DFT results

## CaY (Pm-3m, No. 221)
DFT-r2SCAN results
unit-cell volume (Z = 1): 72.60 Å³

## LiAuGa2O4 (P-3m1)
DFT-r2SCAN results
unit-cell volume (Z = 1): 83.12 Å³

## V<sub>2</sub>FePd (P4/mmm, No. 123)
DFT-r2SCAN results
unit-cell volume: 51.56 Å³
number of formula units Z: 1
volume per atom: 12.89 Å³

## zinc blende cadmium sulfide (F-43m, No. 216)
DFT-PBEsol results
unit-cell volume (8 atoms): 198.4 Å³